Computed values

HSE06 hybrid DFT gives Nb5Ga [P2/m, #10] a unit cell volume (6 atoms) of 104.0 Å³ and a volume per atom of 17.34 Å³.

DFT (PBE) predicts that LiCuAg6O4 [C2, #5] (remark: doubtful: the cell's symmetry or starting geometry may have kept it from a lower structure) has a unit cell volume of 355.5 Å³ and a number of atoms in the cell of 24.

SevenNet-l3i5 (machine-learned potential) gives Sr2CaInN3 [P4/mmm, #123] a unit cell volume (7 atoms) of 137.6 Å³.

DFT (PBE) predicts that defect chalcopyrite CdGa2Te4 [I-4, #82] has a unit cell volume (14 atoms) of 471.6 Å³.

DFT (PBE) gives GaAs (remark: doubtful) a unit cell volume (Z = 4) of 189.6 Å³ and a volume per atom of 23.70 Å³.

HSE06 hybrid DFT predicts that SrAs2S6 [P-31m, #162] has a unit cell volume of 210.3 Å³, a number of formula units Z of 1 and a volume per atom of 23.36 Å³.

MACE-MPA-0 (machine-learned potential) gives SrIrRhO6 [P-31m] a unit cell volume of 261.3 Å³ and a number of formula units Z of 2.

DFT (PBE) predicts that Cs6PtI2 [Fm-3m] has a unit cell volume (Z = 4) of 2380 Å³.

DFT (PBEsol) predicts that LaFeO3 [P4/mbm, #127] (remark: doubtful) has a unit cell volume of 110.9 Å³ and a number of atoms in the cell of 10.

r2SCAN meta-GGA predicts that Y2Co11Ni6 [R-3m, #166] has a unit cell volume (hexagonal axes) of 710.8 Å³ and a number of atoms in the cell of 57.

r²SCAN+D3(BJ) gives FeV2S6 [C2/m, #12] a unit cell volume of 304.1 Å³ and a number of formula units Z of 2.

Stillinger-Weber (force field) predicts that Zn6SeTe5 [R3, #146] has a unit cell volume (hexagonal axes, Z = 3) of 984.0 Å³.

DFT (PBEsol) predicts that SrAg3Ga2 [C2/m, #12] has a unit cell volume of 496.9 Å³ and a number of atoms in the cell of 24.

HSE06 hybrid DFT gives CsInCl3 [I4/m, #87] a unit cell volume (Z = 20) of 3341 Å³ and a volume per atom of 33.41 Å³.

r²SCAN+rVV10 gives Sr2ZnSe3 [Pnma, #62] a unit cell volume of 631.4 Å³, a number of formula units Z of 4 and a volume per atom of 26.31 Å³.

r²SCAN+SOC predicts that WVC2 [R-3m] has a unit cell volume (hexagonal axes, 12 atoms) of 116.2 Å³.

MACE-MPA-0 (machine-learned potential) gives Cu2CdSnS4 [Fmm2, #42] a unit cell volume (32 atoms) of 696.5 Å³.

r²SCAN+U+rVV10 predicts that CsMo2Br7 [I4_1/amd, #141] has a unit cell volume of 1219 Å³ and a number of atoms in the cell of 40.

DFT-LDA predicts that RhRu2 [P-3m1, #164] has a unit cell volume (Z = 1) of 39.72 Å³ and a volume per atom of 13.24 Å³.

PET-OMAD-S (machine-learned potential) predicts that TiTaWMo [Cmm2, #35] has a unit cell volume (Z = 2) of 127.9 Å³ and a volume per atom of 15.99 Å³.

PET-MAD-S 1.6+D3(BJ) (machine-learned potential) predicts that BaGa2H6 [R3m, #160] has a unit cell volume (hexagonal axes, Z = 3) of 431.6 Å³.

r2SCAN meta-GGA predicts that TaReO6 [R3, #146] has a unit cell volume (hexagonal axes, Z = 3) of 324.2 Å³.

HSE06 hybrid DFT gives Cd5ZnSe3STe2 [Cm, #8] a unit cell volume of 705.2 Å³ and a number of atoms in the cell of 24.

r2SCAN meta-GGA predicts that Ti4CN [R-3m] has a unit cell volume (hexagonal axes, 18 atoms) of 230.9 Å³ and a volume per atom of 12.83 Å³.

r²SCAN+D3(BJ)-ATM gives BaIn2O4 [I4_1/amd, #141] a unit cell volume of 447.1 Å³, a number of formula units Z of 4 and a volume per atom of 15.97 Å³.

DFT-LDA predicts that PtMo2Se4Te2 [P-6m2] has a unit cell volume (Z = 1) of 196.3 Å³.

MACE-MPA-0 (machine-learned potential) predicts that Ba2Lu2Ag2SeS5 [Cm, #8] has a unit cell volume of 596.2 Å³, a number of formula units Z of 2 and a volume per atom of 24.84 Å³.

DFT (PBEsol) gives ScGaCO [R-3m] a unit cell volume (hexagonal axes, Z = 6) of 283.1 Å³.

r2SCAN meta-GGA predicts that bixbyite In2O3 [Ia-3] has a unit cell volume (80 atoms) of 1048 Å³.

DFT (PBEsol) predicts that BaAg2Sn2 [I4/mmm, #139] has a unit cell volume (Z = 2) of 260.0 Å³.

r²SCAN+rVV10 predicts that Ba3Mo2O9 [R-3c] has a unit cell volume (hexagonal axes, Z = 6) of 1214 Å³ and a volume per atom of 14.45 Å³.

MACE-MPA-0 (machine-learned potential) gives Zn2Cr3O8 [C2/m, #12] a unit cell volume (26 atoms) of 287.6 Å³ and a volume per atom of 11.06 Å³.